compound & space group & method & remark & result \\
\hline
Nb-Ru-Ir-Cu compound NbRuIrCu & Pmmm & SCAN & - & cell volume V (Z = 1) 55.83 Å³ \\
ScB$_{7}$N$_{8}$ & Amm2 & rev-vdW-DF2 & - & volume of the conventional unit cell 291.1 Å³; number of formula units Z 2 \\
Ir-Hg-Sn compound Ir$_{5}$HgSn$_{6}$ & P$\bar{3}$m1 & DFT (r2SCAN) & - & cell volume (12 atoms) 245.8 Å³ \\
Cu6PtO8 & Immm & DFT (r2SCAN) & - & unit cell volume 341.7 Å³; number of formula units Z 2 \\
Ag2BeO4 & P4/nmm & r²SCAN+rVV10 & - & unit-cell volume (Z = 2) 164.4 Å³; volume per atom 11.74 Å³ \\
cobalt nickel silicide Co$_{3}$NiSi$_{8}$ & Pm$\bar{3}$m & SCAN & - & unit cell volume 149.8 Å³; number of formula units Z 1; volume per atom 12.48 Å³ \\
yttrium scandium indium nitride YSc$_{2}$In$_{3}$N$_{6}$ & C2/m & SevenNet-l3i5+D3(BJ) (machine-learned potential) & - & unit-cell volume (Z = 2) 301.9 Å³ \\
Ni$_{2}$TaPO$_{7}$ & Cm & DFT (PBEsol) & not the ground state & cell volume 256.6 Å³; number of formula units Z 2 \\
Ag$_{2}$GaBSSe$_{3}$ & P1 & TM & doubtful: the cell isn't fully relaxed & cell volume 162.1 Å³; number of atoms in the cell 8 \\
InGaPAs & Pmn2$_{1}$ & PET-MAD-S 1.6+D3(BJ) (machine-learned potential) & - & unit-cell volume 190.9 Å³; number of formula units Z 2 \\
barium strontium gold oxide Ba$_{2}$SrAu$_{3}$O$_{6}$ & C2/m & SevenNet-0 (machine-learned potential) & - & cell volume 548.6 Å³; number of atoms in the cell 24 \\
Na$_{4}$Hg$_{2}$SbAs & Amm2 & DFT (PBE) & - & volume of the conventional unit cell 427.0 Å³; number of formula units Z 2 \\